Computed values

Formula & Symmetry & System & Theory & Result \\
\hline
Ir2Ni3La & Cmmm & - & r²SCAN & energy above the ground-state hull 14 meV/atom; atomization energy per atom 5.75 eV/atom; N(EF) 0.81 per eV per atom; bare Sommerfeld coefficient 11.52 mJ/(mol K²); calculated density 12.58 g cm⁻³; SOC-corrected formation energy -0.397 eV/atom \\
Co4SrBaP8 & P4/mmm & +2% biaxial strain in the (001) plane & PBEsol+DMFT & γ 27.90 mJ/(mol K²) \\
CeB4O6(OH)2Cl & Cc & - & r2SCAN+U & CV at 50 K 30 J/(mol K); CV at 100 K 82 J/(mol K); CV at 200 K 157 J/(mol K); CV at 298 K 214 J/(mol K); CV at 600 K 310 J/(mol K); CV at 1000 K 354 J/(mol K) \\
CoIr2 (1 0 1) & I4/mmm & 10.3 Å film & PBEsol+DMFT & γ 21.216 mJ/(mol K²) \\
Mn3NdBa4O12 & R-3m & - & r2SCAN+U & phonon entropy at 50 K 58 J/(mol K); phonon entropy at 100 K 166 J/(mol K); phonon entropy at 200 K 358 J/(mol K); phonon entropy at 298 K 508 J/(mol K); phonon entropy at 600 K 820 J/(mol K); phonon entropy at 1000 K 1066 J/(mol K) \\
Ir3Ru4 & Imm2 & - & PBEsol+DMFT & γ 16.989 mJ/(mol K²) \\
Cu3Co3Te8 & R-3m & - & r²SCAN & energy above the ground-state hull 28 meV/atom; atomization energy per atom 3.26 eV/atom; N(EF) 0.40 per eV per atom; bare Sommerfeld coefficient 13.2 mJ/(mol K²); calculated density 7.34 g cm⁻³; SOC-corrected formation energy -0.117 eV/atom \\
CaGd2Cu2Al7 & R-3m & - & r²SCAN & energy above the ground-state hull 2 meV/atom; atomization energy per atom 4.06 eV/atom; N(EF) 0.34 per eV per atom; bare Sommerfeld coefficient 9.6 mJ/(mol K²); calculated density 4.96 g cm⁻³ \\
Co6Cu & C2/m & (001) surface, 14.7 Å film & PBEsol+DMFT & γ 135.45 mJ/(mol K²) \\
Ba2Ga3Sn & Fmmm & - & r²SCAN & energy above the ground-state hull 0.0 meV/atom; atomization energy per atom 3.29 eV/atom; N(EF) 0.29 per eV per atom; bare Sommerfeld coefficient 4.14 mJ/(mol K²); calculated density 5.48 g cm⁻³; SOC-corrected formation energy -0.650 eV/atom \\
RuFeNbSc & P4mm & - & r²SCAN & energy above the ground-state hull 98 meV/atom; atomization energy per atom 5.63 eV/atom; N(EF) 0.36 per eV per atom; bare Sommerfeld coefficient 3.36 mJ/(mol K²); calculated density 7.90 g cm⁻³ \\
SrCaAu2Al2 & P-3m1 & - & r²SCAN & energy above the ground-state hull 62 meV/atom; atomization energy per atom 3.64 eV/atom; N(EF) 0.54 per eV per atom; bare Sommerfeld coefficient 7.68 mJ/(mol K²); calculated density 6.70 g cm⁻³; SOC-corrected formation energy -0.678 eV/atom \\